DFT results

With AM05, we obtain for cubic SnPtGe [F4̄3m, No. 216] (remark: without LO-TO splitting) a highest zone-center phonon frequency of 161 cm⁻¹. Calculations on a (100)-oriented surface of orthorhombic MnFe(PO₄)₂ [Pmn2₁, No. 31] (terminated by 2 O, with MnFeP₂O₄ beneath, from the bulk band edges) with HSE06 yield a surface electron affinity of 6.11 eV.